When Li3Ni4PtGa2 (space group R-3m) is calculated with DFT (r2SCAN), the unit cell volume (hexagonal axes) is 343.8 Å³, the number of formula units Z is 3 and the volume per atom is 11.46 Å³.
When Cu6S5Se (space group R3m) is calculated with DFT (PBEsol), the unit cell volume (hexagonal axes) is 620.3 Å³ and the number of atoms in the cell is 36.
When WMo2ReS8 (space group P-6m2) is calculated with GFN1-xTB (tight binding) (remark: doubtful: it relaxed to a cell whose proportions differ from the given one's by over 8%), the unit cell volume is 209.4 Å³ and the number of formula units Z is 1.
We ran DFT (r2SCAN) on Ti4FeRu3Al8 (space group P-43m) and found that its unit cell volume (Z = 1) is 225.1 Å³.
When alpha-BaCr2O7 is calculated with DFT (r2SCAN), the unit cell volume (Z = 16) is 2566 Å³.
When CuAl2PN4 (space group I-42m) is calculated with r²SCANh, the unit cell volume is 158.6 Å³ and the number of formula units Z is 2.
When HfSi3C4 (space group P3m1) is calculated with GFN1-xTB (tight binding), the unit cell volume (Z = 1) is 100.4 Å³ and the volume per atom is 12.55 Å³.
When La2ZnVO6 (space group P4/mmm) is calculated with DFT (PBEsol), the unit cell volume is 116.8 Å³ and the number of atoms in the cell is 10.